Calculated properties

Compound  Space group  Theory  Refractive index at 589 nm for light polarized along a  Refractive index for 589 nm light polarised parallel to the b-axis  c-axis refractive index at 589 nm
Sm3ReO7  Amm2  r2SCAN shifted to the HSE06 gap  2.38  1.84  2.09
orthorhombic TaKB2O6  Pmn21  r2SCAN shifted to the HSE06 gap  1.73  1.77  1.74